Calculated properties

## orthorhombic ruthenium diarsenide (001)/tetragonal copper gallium diselenide (101)
r²SCAN+rVV10 results
work of separation (WoS): 1.23 J m-2
minimum atom–atom distance between film and substrate: 2.36 Å
interface dipole: 0.0111 eV

## MnCo3B4 in Pm, (012) surface
r²SCAN results
meta-GGA (r2SCAN) adsorption energy for *H: -0.392 eV
adsorption energy of CO calculated with the r²SCAN functional: -1.24 eV
atomic hydrogen adsorption energy minus CO adsorption energy from the r²SCAN meta-GGA: 0.85 eV

## Sr₆S₅ in #12
r²SCAN+rVV10 results
n-type DOS effective mass: 1.3 m_0
Nc at 300 K: 3.7e+19 cm^-3
energy separation between the two lowest conduction bands: 0.52 eV
hole mass: 4.0 m_0
density-of-states mass md* for holes: 8.4 m_0
effective valence band density of states (300 K): 6.1e+20 cm^-3

## Ca4Sb2N in I4/mmm
r²SCAN+rVV10 results
Ca-3d N(EF) per eV per Ca atom: 0.14
Sb-5s N(EF) per eV per Sb atom: 0.004
Sb-5p N(EF) per eV per Sb atom: 0.82
N-2p N(EF) per eV per N atom: 0.56

## KInVCl₆ in #163
r²SCAN+U+rVV10 results
TCW: -21 K

## Lu₅Tc₂O₁₂ in #12
r²SCAN results
energy above hull (E_hull): 0.0 meV atom⁻¹
cohesive energy: 6.74 eV per atom
density: 8.88 g/cm3

## ordered Mg₀.₂₅Hg₀.₂₅Cd₀.₅S in #121
r²SCAN+rVV10 results
mean atoms-in-molecules (AIM) charge on Mg: 1.67 e
mean atoms-in-molecules (AIM) charge on Hg: 0.59 e
mean atoms-in-molecules (AIM) charge on Cd: 0.93 e
mean atoms-in-molecules (AIM) charge on S: -1.03 e

## Ca2AgAuP2 in P-6m2
r²SCAN results
G-modulus: 38.5 GPa
Young's modulus: 98.2 GPa
Poisson's ratio σ: 0.28
density: 5.94 g/cm3
incompressibility K: 67.4 GPa
A^U: 0.49

## TiSn₃O₈ in #71, substitutional Al on the Ti site (Al_Ti)
HSE06 results
remark: further charges may be stable
zero-phonon line for electron capture in charge state 0: 3.29 eV
reorganisation energy λ for electron capture by a centre of charge 0: 1.28 eV
mean phonon energy of the q → q − 1 electron-capture transition with q = 0: 54 meV
Huang–Rhys factor S (lower bound, electron capture, q = 0): 23.6
classical barrier height Eb for radiationless electron capture at defect charge 0: 0.78 eV
emission peak energy for radiative electron capture in charge state 0: 2.00 eV

## Ba₃AlSe₄Cl in #62
r²SCAN+rVV10 results
stiffness coefficient c11: 59.9 GPa
stiffness coefficient c12: 26.9 GPa
stiffness coefficient c13: 24.9 GPa
stiffness coefficient c22: 76.7 GPa
stiffness coefficient c23: 29.1 GPa
stiffness coefficient c33: 59.6 GPa

## Ag3AsO4 in R3c
r²SCAN results
hole effective mass in the ab plane: 2.4 m_0
hole effective mass along c: 2.5 m_0

## PrNi₅ in #191
optB88-vdW results
ΔEf: -0.30 eV per atom
experiment: formation enthalpy -161 kJ/mol (298 K, aluminium solution calorimetry)

## LiYSc4S8 in R3m
r²SCAN shifted to the HSE06 gap results
direct absorption onset at α = 1 μm⁻¹: 3.30 eV
calculated offset of the absorption onset above the band gap: 0.49 eV
direct absorption onset at α = 10 μm⁻¹: 3.51 eV
589 nm absorption coefficient due to k-conserving transitions: 0.00 per μm
ideal solar conversion efficiency of a 0.5 micron thick PV cell without phonon-assisted absorption: 2.7 %

## MgPt₂Au₈ in #12
r²SCAN results
number of electrons in occupied 5d states per Pt atom: 9.2
occupied Pt 5d band center relative to the Fermi level: -2.57 eV
number of electrons in occupied 5d states per Au atom: 9.8
occupied Au 5d band center relative to the Fermi level: -4.52 eV

## Gd₃CoAlS₇ in #173
r²SCAN results
bulk modulus: 65 GPa

## Te2SO7 in Pmn21, interstitial H
r²SCAN+rVV10 with HSE06 band edges results
remark: The perfect crystal gains by a distortion that a defect or a carrier set off in another calculation, so it is probably unstable at 0 K, and these numbers are for the undistorted form
ZPL (h⁺ capture at q = -1): 2.88 eV
Franck–Condon shift for hole capture at charge -1: 2.56 eV